r²SCAN run on B30Co34Fe36 metallic glass (remark: a learned potential made the glass) finished: vibrational entropy at 300 K = 2.68 k_B per atom, zero-point energy = 56.2 meV/atom
r2SCAN+rVV10 run on a-Ge29Se39Si32 (remark: a learned potential made the glass) finished: vibrational entropy at 300 K = 3.90 k_B per atom, zero-point energy = 38.8 meV/atom